DFT results

At the r2SCAN level, YNi2Ge [P63/mmc] shows a bare intraband plasma frequency ħω_p of 5.25 eV, a smallest principal Drude plasma energy ħω_p of 4.12 eV, a first (lowest) plasmon energy of 14.68 eV, a plasmonic figure of merit −ε′/ε″ at 633 nm of 0.10, a solar-weighted absorptance of an optically thick sample of 42 % and a T_lum (film thickness 10 nm) of 38 %. At the r2SCAN level, B6HfTa4 [Cmmm] shows a bare intraband plasma frequency ħω_p of 4.25 eV, a smallest principal Drude plasma energy ħω_p of 4.05 eV, a first (lowest) plasmon energy of 23.00 eV, a solar-weighted absorptance of an optically thick sample of 43 %, a T_lum (film thickness 10 nm) of 25 % and a bandwidth of hyperbolic dispersion of 0.00 eV. At the r2SCAN level, Ga3Mg3Zr2 [Pmmm] shows a bare intraband plasma frequency ħω_p of 4.37 eV, a smallest principal Drude plasma energy ħω_p of 3.63 eV, a first (lowest) plasmon energy of 14.56 eV, a solar-weighted absorptance of an optically thick sample of 46 %, a T_lum (film thickness 10 nm) of 21 % and a bandwidth of hyperbolic dispersion of 0.00 eV. According to r2SCAN, Au3Sc2 [I4/mmm] has a bare intraband plasma frequency ħω_p of 4.35 eV, a smallest principal Drude plasma energy ħω_p of 4.01 eV, a first (lowest) plasmon energy of 11.49 eV, a solar-weighted absorptance of an optically thick sample of 49 %, a T_lum (film thickness 10 nm) of 30 % and a bandwidth of hyperbolic dispersion of 0.00 eV.